When Ni3Ga2Sb4 (P21/c) is calculated with r²SCAN+rVV10, the unit cell volume is 332.6 Å³ and the number of atoms in the cell is 18.
When Pb2WTiO6 (C2/m) is calculated with TM, the unit cell volume (20 atoms) is 253.1 Å³.
When LiEu3O4 (Pnma) is calculated with r2SCAN meta-GGA, the unit cell volume (Z = 4) is 455.4 Å³ and the volume per atom is 14.23 Å³.
When Al9O(TeO6)4(OH) (Cm) is calculated with r2SCAN meta-GGA, the unit cell volume (Z = 2) is 740.0 Å³.
When CaNiN (P4/mmm) is calculated with DFT (PBEsol), the unit cell volume (Z = 1) is 43.50 Å³ and the volume per atom is 14.50 Å³.
When Cd2Hg2ZnTe5 (R3m) is calculated with r²SCAN+rVV10, the unit cell volume (hexagonal axes) is 1000 Å³ and the number of atoms in the cell is 30.
When ZrPd6Bi (P4/mmm) is calculated with r2SCAN meta-GGA, the unit cell volume is 133.0 Å³ and the number of formula units Z is 1.
We ran DFT (PBEsol) on NbZrW2C4 (P2/m) and found that its unit cell volume is 87.36 Å³ and its number of formula units Z is 1.
We ran MACE-MPA-0 (machine-learned potential) on Sc2PdCu (P4/mmm) and found that its unit cell volume is 70.94 Å³ and its number of atoms in the cell is 4.
We ran DFT (PBE) on MoP (P-6m2) and found that its unit cell volume is 29.07 Å³ and its number of formula units Z is 1.
We ran r2SCAN meta-GGA on ScAsO4 (Cmcm) and found that its unit cell volume (24 atoms) is 308.0 Å³ and its volume per atom is 12.83 Å³.
When K3Tl3SnO8 (R-3m) is calculated with r2SCAN meta-GGA, the unit cell volume (hexagonal axes) is 735.8 Å³ and the number of atoms in the cell is 45.
When W2SiGe3 (Amm2) is calculated with r2SCAN meta-GGA, the unit cell volume is 179.5 Å³ and the number of formula units Z is 2.
We ran PET-MAD-S 1.6 (machine-learned potential) on ordered InTe0.5S0.5 (Fmmm) and found that its unit cell volume is 959.6 Å³, its number of atoms in the cell is 32 and its volume per atom is 29.99 Å³.
We ran DFT (PBE) on BaCaIrH7 (P3m1) and found that its unit cell volume (10 atoms) is 127.0 Å³.
When Na2F (P-3m1) is calculated with DFT-LDA, the unit cell volume (3 atoms) is 54.08 Å³ and the volume per atom is 18.03 Å³.
When Ba2Sr2O3 (Cmm2) is calculated with N12, the unit cell volume is 397.7 Å³ and the number of atoms in the cell is 14.
We ran r2SCAN meta-GGA on CsBS2 (Immm) and found that its unit cell volume (16 atoms) is 501.6 Å³ and its volume per atom is 31.35 Å³.
When Sr2YNbO6 (P21/c) is calculated with r2SCAN meta-GGA, the unit cell volume is 281.8 Å³ and the number of formula units Z is 2.
When Cu2HgI4 (P-42m) is calculated with PET-OMat-S (machine-learned potential), the unit cell volume (Z = 1) is 242.2 Å³ and the volume per atom is 34.60 Å³.
When WMoCrC3 (P3m1) is calculated with r²SCAN+rVV10, the unit cell volume is 58.03 Å³ and the number of atoms in the cell is 6.
When In2Al3GaTe5Se (Cm) is calculated with rev-vdW-DF2, the unit cell volume (24 atoms) is 762.3 Å³.
When Ti2W10Al3Cu (Fmm2) is calculated with r²SCAN+D3(BJ)-ATM, the unit cell volume is 971.0 Å³ and the number of formula units Z is 4.
We ran r²SCAN+rVV10 on C17H11NdO11 (P-1) and found that its unit cell volume is 782.4 Å³ and its number of atoms in the cell is 80.